DFT results

- TaAs(001) [I41md] on a Hf5Te4(110) [I4/m] substrate: r²SCAN+rVV10 shortest nearest-neighbour distance across the interface 2.66 Å